Calculated properties

At the DFT (r2SCAN) level, triclinic Li6 O7 Rh2 (P-1, no. 2) shows an energy above the ground-state hull of 23 meV/atom, a crystal binding energy relative to isolated atoms of 4.32 eV/atom and a calculated density of 4.26 g/cm³. At the DFT (r2SCAN) level, rhombohedral Co15 V2 Y2 (R-3m, no. 166) shows an Y magnetic moment of -0.24 μB and a V magnetic moment of -0.39 μB.